Calculated properties

Hf5Ru3 (space group P4/mmm); PBEsol+DMFT; Sommerfeld constant 13.152 mJ/(mol K²)
AgIn with lead occupying 5 out of 10 indium sites; r2SCAN meta-GGA (remark: it fails the test of stability); volume change vs. the unreacted elements -0.0938 %; formation enthalpy 0.0588 eV/atom; energy with respect to the most stable combination of other phases 0.101 eV/atom